DFT results

| Crystal | Space group | Case | Functional | Remark | Result | lab value |
|---|---|---|---|---|---|---|
| ordered In0.5Al0.5P | #115 | lattice parameters set to GaAlP2 values | GLLB-SC | - | hole effective mass (harmonic mean over directions) 0.325 mₑ | - |
| Mg3PbSe4 | P-43m | on the lattice of Mg3HgSe4 | rev-vdW-DF2 | - | hole effective mass (harmonic mean over directions) 0.637 mₑ | - |
| B3 N2 P1 | #119 | - | PBEsol | doubtful | hole effective mass (harmonic mean over directions) 0.274 mₑ | - |
| Hg1 Se2 Te2 Zn3 | #25 | +1% axial strain in the [100] direction | WC | - | hole effective mass (harmonic mean over directions) 0.093 mₑ | - |
| GeSi3O8 | C2/m | at 4 GPa | PBEsol | - | hole effective mass (harmonic mean over directions) 1.216 mₑ | - |
| Na2HgS2 (sodium mercury sulfide) | #139 | - | r2SCAN | doubtful | hole effective mass (harmonic mean over directions) 1.097 mₑ | - |
| LiZn2InTe4 (lithium zinc indium telluride) | #121 | at 0.5 GPa | r2SCAN | - | hole effective mass (harmonic mean over directions) 0.299 mₑ | - |
| Pb4 S2 Se1 Te1 | #12 | - | PBE | doubtful | hole effective mass (harmonic mean over directions) 0.133 mₑ | - |
| zinc-blende aluminum arsenide | - | (110) biaxial strain, ε∥ = -2.4%, ε⊥ = 0 | r2SCAN | - | hole effective mass (harmonic mean over directions) 0.281 mₑ; E(ε) − E(0) 16.32 meV atom⁻¹; mean in-plane stress (negative in compression) -4.942 GPa | - |
| B3 Ga2 In1 N6 | #156 | at 1.5 GPa | PBE | - | hole effective mass (harmonic mean over directions) 0.980 mₑ | - |
| CdSSe4 | Pmn21 | +1.6% uniaxial strain along [100] | LDA | - | hole effective mass (harmonic mean over directions) 0.420 mₑ | - |
| NaNO2 | Imm2 | +0.5% biaxial strain in the (010) plane | GLLB-SC | doubtful | hole effective mass (harmonic mean over directions) 3.330 mₑ | - |
| Al2PAs | P-4m2 | - | r2SCAN | - | hole effective mass (harmonic mean over directions) 0.312 mₑ | - |
| CdAl2Te4 (cadmium aluminum telluride) | #82 | at 4 GPa | PBEsol | - | hole effective mass (harmonic mean over directions) 0.249 mₑ | - |
| CaZn2P2 (calcium zinc phosphide) | #164 | under biaxial strain of -2% in the (0001) plane | LDA | - | hole effective mass (harmonic mean over directions) 0.207 mₑ; E(ε) − E(0) 9.222 meV atom⁻¹; mean in-plane stress (negative in compression) -4.270 GPa | - |
| HgMg2S3 | P3m1 | - | PBEsol | - | hole effective mass (harmonic mean over directions) 0.365 mₑ; Voigt–Reuss–Hill shear modulus 16.92 GPa; Young's modulus E in the Hill approximation 46.30 GPa; c11 88.33 GPa; c12 48.38 GPa | - |
| Ag2Cu2OS | Cmm2 | - | PBE | - | hole effective mass (harmonic mean over directions) 0.389 mₑ | - |
| zinc-blende cadmium sulfide | #216 | - | PBE | - | hole effective mass (harmonic mean over directions) 0.288 mₑ | CdS (P63mc): hole mass 0.8 m_e (300 K) |
| ordered GeTe0.5Se0.5 | #26 | - | rev-vdW-DF2 | - | hole effective mass (harmonic mean over directions) 0.290 mₑ | - |
| potassium azide | #166 | - | r2SCAN | - | hole effective mass (harmonic mean over directions) 2.339 mₑ | - |
| ScAlN2 | P3m1 | on the lattice of ScGaN2 | PBEsol | - | hole effective mass (harmonic mean over directions) 2.929 mₑ | - |
| LiAgGa2S4 (lithium silver gallium sulfide) | #121 | under biaxial strain of +2.4% in the (001) plane | PBEsol | doubtful | hole effective mass (harmonic mean over directions) 0.588 mₑ; E(ε) − E(0) 5.646 meV atom⁻¹ | - |
| defect chalcopyrite CdGa2Se4 | I-4 | +4.5% biaxial strain in the (001) plane | r2SCAN | - | hole effective mass (harmonic mean over directions) 0.567 mₑ; E(ε) − E(0) 12.44 meV atom⁻¹; mean in-plane stress (negative in compression) 1.625 GPa | - |
| As1 Cl1 Li6 O5 | #216 | - | rSCAN | doubtful | hole effective mass (harmonic mean over directions) 2.872 mₑ | - |
| LaYO3 | P3m1 | at 6 GPa | PBEsol | doubtful | hole effective mass (harmonic mean over directions) 1.111 mₑ | - |
| rock-salt barium sulfide | - | under biaxial strain of +1% in the (001) plane | PBEsol | - | hole effective mass (harmonic mean over directions) 0.537 mₑ; Voigt–Reuss–Hill shear modulus 25.75 GPa; Young's modulus E in the Hill approximation 64.40 GPa; E(ε) − E(0) 1.878 meV atom⁻¹; mean in-plane stress (negative in compression) 1.093 GPa | - |
| NaMgAs | P4/nmm | +2% biaxial strain in the (001) plane, other dimensions held | LDA | - | hole effective mass (harmonic mean over directions) 0.241 mₑ; E(ε) − E(0) 4.560 meV atom⁻¹; mean in-plane stress (negative in compression) 1.645 GPa | - |
| ordered Sn0.5Si0.5O2 | #82 | -2.4% axial strain in the [001] direction | r2SCAN | doubtful | hole effective mass (harmonic mean over directions) 4.428 mₑ | - |
| calcium bromide | #58 | lattice parameters set to CaCl2 values | PBEsol | - | hole effective mass (harmonic mean over directions) 0.833 mₑ | - |
| BaF2 | Fm-3m | on the lattice of PbF2 | PBEsol | - | hole effective mass (harmonic mean over directions) 2.822 mₑ | - |
| Al1 B1 N1 P1 | #156 | +0.5% axial strain in the [11-20] direction | rSCAN | - | hole effective mass (harmonic mean over directions) 0.374 mₑ | - |
| ordered CaTe0.75S0.25 | #221 | - | SCAN | - | hole effective mass (harmonic mean over directions) 0.367 mₑ; alloy formation enthalpy from the Fm-3m parent compounds CaS and CaTe 83.94 meV atom⁻¹ | - |